Ba3Tl2 in I4/mmm by rev-vdW-DF2 => volume of the conventional unit cell 422.1 Å³, number of atoms in the cell 10
RuRhNiAl in F-43m by GGA-PBE (remark: doubtful) => conventional cell volume (Z = 4) 210.9 Å³, volume per atom 13.18 Å³
ScGaS3 in P3m1 by PET-OMAD-S+D3(BJ) (machine-learned potential) => volume of the unit cell (5 atoms) 98.98 Å³
Cd2SSe in R-3m by GGA-PBEsol => unit cell volume (hexagonal axes) 252.5 Å³, number of formula units Z 3, volume per atom 21.04 Å³
La2NiRh4P3 in P-4m2 by r²SCAN => cell volume 168.3 Å³, number of atoms in the cell 10
Mg2CdHgTe3Se in P1 by GGA-PBEsol => cell volume V 256.9 Å³, number of formula units Z 1, volume per atom 32.11 Å³
SnCSi6 in R3m by PET-OMat-S (machine-learned potential) => unit cell volume (hexagonal axes) 456.1 Å³, number of formula units Z 3, volume per atom 19.01 Å³
InO in Fm-3m by r²SCAN => unit cell volume 1031 Å³, number of atoms in the cell 64
indium(I) bromide (InBr) in Cmcm by vdW-DF2 => unit cell volume 316.4 Å³, number of atoms in the cell 8, volume per atom 39.55 Å³
TaVCo6 in P-6m2 by GGA-PBEsol => unit cell volume 88.00 Å³, number of atoms in the cell 8
Ba2AlTaO6 in P4/mmm by GGA-PBE => cell volume V (10 atoms) 132.6 Å³
CsKAg in Cmcm by r²SCAN => volume of the conventional unit cell 761.5 Å³, number of atoms in the cell 12
Ti3Se in R-3c by mBEEF => unit cell volume (hexagonal axes, 24 atoms) 443.0 Å³, volume per atom 18.46 Å³
magnesium thioaluminate (MgAl2S4) in I-42m by GGA-PBE => volume of the unit cell 312.6 Å³, number of formula units Z 2
CaPbRu2O6 in I-42m by GGA-PBE => volume of the conventional unit cell (Z = 2) 243.4 Å³, volume per atom 12.17 Å³
ScZrPd2 in P4/mmm by r²SCAN => volume of the conventional unit cell (Z = 1) 73.12 Å³
HfTaSi in Ima2 by MACE-MPA-0 (machine-learned potential) => volume of the conventional unit cell (12 atoms) 208.4 Å³
NiAs-type PtSn in P63/mmc by r²SCAN => unit cell volume 80.91 Å³, number of atoms in the cell 4
BaAg6Sn2 in R-3m by r2SCAN+rVV10 => volume of the unit cell (hexagonal axes) 628.0 Å³, number of atoms in the cell 27, volume per atom 23.26 Å³
NiCrF6 in R-3 by r2SCAN+U => unit cell volume (hexagonal axes, Z = 3) 277.0 Å³
Eu3B2S6 in C2/c by r²SCAN => unit cell volume 975.0 Å³, number of atoms in the cell 44
HfNbC2 in R-3m by GGA-PBE => unit cell volume (hexagonal axes) 142.3 Å³, number of atoms in the cell 12
Mn3Sn in P63/mmc by BLYP => unit cell volume (8 atoms) 123.6 Å³
Mg3Y in Pm-3m by HSE12 => volume of the conventional unit cell 102.1 Å³, number of formula units Z 1